Crystal; Symmetry; Functional; Result
Y₅ScAs₃Te₃; #8; HSE06 hybrid DFT; "unit cell volume 625.4 Å³; number of formula units Z 2"
Ta₇NbC₄; #6; r2SCAN meta-GGA; "unit cell volume 165.8 Å³; number of formula units Z 1; volume per atom 13.82 Å³"
Pr2O2Se; P-3m1; GGA-PBEsol; "unit cell volume 91.79 Å³; number of atoms in the cell 5"
beryllium telluride; #136; r²SCAN+rVV10; "unit cell volume 187.9 Å³; number of atoms in the cell 8"
Zr3FeAl2C; Fd-3m; GGA-PBE; "unit cell volume 1796 Å³; number of atoms in the cell 112; volume per atom 16.04 Å³"
K₂B₄BiPO₁₂; #2; GGA-PBEsol; "unit cell volume 238.7 Å³; number of formula units Z 1; volume per atom 11.94 Å³"
HfZr4S3Se7; P3m1; r²SCAN+rVV10; "unit cell volume 370.4 Å³; number of formula units Z 1"
W₂Se₃Te; #10; r²SCAN+D3(BJ)-ATM; "unit cell volume 265.1 Å³; number of formula units Z 2"
Ni₃PdGeSi₃; #6; PET-OMat-S (machine-learned potential); "unit cell volume 106.1 Å³; number of atoms in the cell 8"
K₂Rb₂SeTe; #160; mBEEF; "unit cell volume (hexagonal axes) 815.6 Å³; number of atoms in the cell 18; volume per atom 45.31 Å³"
strontium tungstate; #125; r²SCAN+rVV10; unit cell volume (12 atoms) 171.2 Å³
Ti₂CdSi; #123; r2SCAN meta-GGA; "unit cell volume 65.41 Å³; number of formula units Z 1"
Cd₂SnS₄; #121; HSE06 hybrid DFT; "unit cell volume 380.5 Å³; number of formula units Z 2"
C₁₄H₁₄O₄; #4; r²SCAN+rVV10; "unit cell volume 552.3 Å³; number of atoms in the cell 64"
ZrSi₂O₆; #21; GGA-PBEsol; unit cell volume (Z = 2) 309.3 Å³
TaCoNi; #74; r2SCAN meta-GGA; unit cell volume (Z = 4) 149.5 Å³
CaSn(CO₃)₂; #4; r2SCAN meta-GGA; unit cell volume (Z = 2) 254.0 Å³
YNbO4; P4/nbm; GGA-PBEsol; unit cell volume (12 atoms) 143.0 Å³
Ta2Ru3IrAl2; P4mm; GGA-PBEsol; unit cell volume (Z = 1) 115.2 Å³
sodium manganese trifluoride; #161; r²SCAN+U; "unit cell volume (hexagonal axes) 390.9 Å³; number of formula units Z 6; volume per atom 13.03 Å³"
AgPdSn; #216; r2SCAN meta-GGA; unit cell volume (12 atoms) 247.9 Å³
KAg₃ZnC₆N₆; #149; SevenNet-0 (machine-learned potential); unit cell volume (17 atoms) 343.4 Å³
Cu₂AlTeI₃; #8; HSE06+D3; "unit cell volume 408.5 Å³; number of atoms in the cell 14"
MnHg₂; #191; GGA-PBE; unit cell volume (Z = 1) 62.04 Å³